According to r²SCAN, ZrTiAl2 (P4/mmm) (remark: the magnetic order is undecided) has a largest local moment of 0.12 μ_B, a net magnetization of 0.03 T, an absolute value of the spin polarization at EF of 13 % and an energy gain of the FM state over the most stable alternative spin configuration of 0.0 meV per magnetic atom.
According to AM05, the (001) surface of ordered W₀.₅Mo₀.₅ (P2₁/m, monoclinic) (20.7 Å slab) has a calculated band gap of 0.00 eV.
According to optB86b-vdW, Nb2Se3S (P3m1) has a density ρ of 6.03 g/cc and a density of states at the Fermi level of 0.96 per eV per atom.
According to PET-OMat, LaRu₂Ge₂ (I4/mmm, tetragonal) has an isochore slope dP/dT at 300 K computed with a machine-learned force field of 3.26 MPa/K.
At the r²SCAN+rVV10 level, In2Te3Se2 (Cmc21) shows an electron density-of-states effective mass of 0.36 m0, an electron effective mass in the lightest direction of 0.28 m0, a maximum directional electron effective mass of 0.69 m0, a vertical energy gap from the conduction band edge to the next band up of 0.44 eV, a valence-band DOS effective mass of 1.69 m0 and a hole effective mass in the lightest direction of 0.19 m0.
At the r²SCAN level, La₂(CN₂)NCl (Cmmm, orthorhombic) shows a bulk modulus of 78 GPa.
According to PET-OMAD-S (machine-learned potential), rock-salt LaP (Fm-3m) has a longitudinal wave velocity of the polycrystalline aggregate of 4.248 km s⁻¹, an aggregate shear-wave velocity VS of 1.961 km s⁻¹ and an elastic Debye temperature θD of 219.4 K.
According to PBEsol, δ-Al₃Ni₂ (P = 4 GPa) has a volume of 13.1 Å³ per atom.
According to r²SCAN, Au(BF4)F (P4/n) has a largest local moment of 0.40 μ_B, a net magnetization of 0.00 T and an energy gain of the FM state over the most stable alternative spin configuration of -47 meV per magnetic atom.
At the PET-OMAD-S (machine-learned potential) level, matlockite-type PbFI shows a lowest zone-center optical phonon frequency (negative if imaginary) of 38.14 1/cm.
At the HSE06 level, strontium dithionate (SrS₂O₆) (P2₁/c, monoclinic) shows a calculated smallest direct band-gap energy Eg,dir of 7.44 eV.
According to PBE, ilmenite-type MgSnO3 (R-3) has a calculated direct band gap of 2.375 eV.
In the lab, VB2 (P6/mmm) shows a resistivity of 16 μΩ cm (AlB2 type, 293 K) and a resistivity of 13 μΩ cm. At the r²SCAN level, AlB2-type VB2 (P6/mmm) shows a phonon contribution to the basal-plane electrical resistivity at 300 K of 9.286 uOhm cm, a c-axis resistivity due to electron-phonon scattering at 300 K of 6.509 uOhm cm, a dimensionless electron–phonon coupling λel-ph of 0.319 and an electronic mean free path at T = 300 K of 9.443 nm.
According to PBE, Mo₃O₅F (Pmn2₁, orthorhombic) has a volume of 11.4 Å³ per atom.
According to PBEsol+U+V, infinite-layer BaFeO₂ (element: Fe) has an average Hubbard interaction ⟨U⟩ by the linear-response (LR) method of 7.04 eV, an average metal–ligand intersite Hubbard V from linear response of 1.17 eV and a d-orbital contribution to the valence band maximum from PBEsol+U+V of 15 %.
At the r²SCAN level, MoGeSi (Fdd2, orthorhombic) shows a density ρ of 7.661 g/cc, an avg. NN distance rNN of 2.569 Å, a cell parameter a of 4.691 Å, a lattice parameter b of 8.767 Å, a c of 8.292 Å and a mean bond length between the Mo site and its 10 nearest neighbours of 2.677 Å.
According to PET-OMat-S (machine-learned potential), Nb2TiC (P63/mmc) has a lowest zone-center optical phonon frequency (negative if imaginary) of 32.48 1/cm.
According to r²SCAN+rVV10, from the Fermi surface, alpha-ThSi2-type lanthanum digermanide (I4₁/amd, tetragonal) has an average plasma frequency ωp of 4.35 eV.
At the PBE level, WTaC₂ (Pmm2, orthorhombic) (remark: doubtful: it includes the strain energy of another functional's geometry) shows a formation energy of -0.20 eV per atom.
According to r²SCAN+rVV10, vacancy-ordered double perovskite Rb2HfCl6 (Fm-3m) has an electron density-of-states effective mass of 7.54 m0, an electron effective mass in the lightest direction of 2.02 m0, a maximum directional electron effective mass of 2.02 m0, a vertical energy gap from the conduction band edge to the next band up of 0.00 eV, a valence-band DOS effective mass of 7.72 m0 and a hole effective mass in the lightest direction of 1.99 m0.
According to PBEsol+DMFT at 600 K, paramagnetic, Ba₂La₂Co₄O₁₁ (Cmmm, orthorhombic) (double counting: following, kelvin: 600) has a charge gap of the paramagnetic DMFT solution of 0.0 eV, a largest persistent on-site moment along one axis in the paramagnetic DMFT solution of 4.4 μ_B and a largest equal-time local moment ⟨m_z²⟩^(1/2) from dynamical mean-field theory (DMFT) of 4.46 μ_B.
At the PBEsol with the coupling to phonons level, Cr3Si-type Ti₃Hg shows an electronic specific heat coefficient γ of 12.10 mJ/(mol K²).
According to r²SCAN+U, Fe₂AsF₃ (I-4m2, tetragonal) has a magnetic moment per atom of 0.00 μ_B/atom.
When LiOH·H2O (C2/m) is measured, the density is 1.51 g/cm³ (293 K). According to r²SCAN+rVV10, LiOH·H₂O (C2/m, monoclinic) has a density ρ of 1.59 g/cc, an energy above the convex hull of competing phases of -23 meV atom⁻¹ and an atomization energy per atom of 3.78 eV per atom.